Simulation summary

* tetragonal TiAl3(101)/tetragonal CuBSe2(110) interface: r2SCAN+rVV10 with HSE06 band edges (remark: this method failed a lab check: a barrier's change between two metals on one substrate) n-type SBH 1.16 eV, p-type SBH 1.19 eV
* Si(110) contacted by Nb3Ga: r2SCAN with HSE06 band edges (remark: this method failed its lab check) n-type SBH 0.45 eV, p-type SBH 0.67 eV
* bcc Nb(110)/rhombohedral Ba3As2O8(01-12) interface: r2SCAN+rVV10 with HSE06 band edges (remark: this method failed a lab check: a barrier's change between two metals on one substrate) n-type SBH 1.57 eV, p-type SBH 4.70 eV
* TiAl on CdZnTe2(001): r2SCAN with HSE06 band edges (remark: this method failed a lab check: a barrier's change between two contacts on one III–V crystal; this method failed a lab check: a barrier's change between two nitrides or other such compounds on Si or Ge) n-type SBH 0.760 eV, p-type SBH 0.717 eV
* WSi2 on CdS(10-10): r2SCAN with HSE06 band edges (remark: this method failed a lab check: a barrier's change between two contacts on one III–V crystal; this method failed a lab check: a barrier's change between two nitrides or other such compounds on Si or Ge) n-type SBH 0.203 eV, p-type SBH 1.96 eV
* fluorite-type ThO2(111)–Sn(100) interface: r2SCAN+rVV10 with HSE06 band edges n-type SBH 2.37 eV
* ZrBi on Ge(001): r2SCAN with HSE06 band edges (remark: this method failed its lab check) n-type SBH 0.28 eV, p-type SBH 0.37 eV
* rhombohedral HgIn(01-12)/zinc-blende AlSb(110) interface: r2SCAN+rVV10 with HSE06 band edges (remark: this method failed a lab check: a barrier's change between two metals on one substrate) n-type SBH 1.06 eV, p-type SBH 0.497 eV
* amorphous Nb0.9Si0.1O2.45 on GaN: r2SCAN with hybrid band edges (remark: a learned potential made the glass; this method failed a lab check: barrier for electrons) conduction band offset (Nb0.9Si0.1O2.45 relative to GaN) 0.901 eV
* tetragonal Nb3Si2(100)/tetragonal CdGeAs2(110) interface: r2SCAN+rVV10 with HSE06 band edges (remark: this method failed a lab check: a barrier's change between two metals on one substrate) n-type SBH 0.20 eV, p-type SBH 0.25 eV
* cubic perovskite-type KTaO3(110)–Ir(001) interface: r2SCAN+rVV10 with HSE06 band edges n-type SBH 0.187 eV
* trigonal V6C5(0001)/cubic GeTe(111) interface: r2SCAN+rVV10 with HSE06 band edges (remark: this method failed a lab check: a barrier's change between two metals on one substrate) n-type SBH 0.65 eV, p-type SBH -0.37 eV